DFT results

[r2SCAN] Y3PdCd3Ge2 (P-62m): unit cell volume = 195.9 Å³, number of formula units Z = 1